First-principles data

1. Ir2MgPr2(001) (Immm, #71): r2SCAN (remark: on (001), nearest to Ir and Mg) barrier to splitting adsorbed CO2 in r2SCAN 0.49 eV, energy of CO2's fragments side by side in r2SCAN -3.19 eV, transition-state energy for splitting CO2 in r2SCAN -2.33 eV